When Sm2Ti2O7 in Fd-3m is calculated with r2SCAN (remark: 4f moments left out), the total spin moment is 0.00 μB/formula unit.
We ran r2SCAN on GeS2Sc3 in #139 and found that its total spin moment is 0.00 μB/formula unit.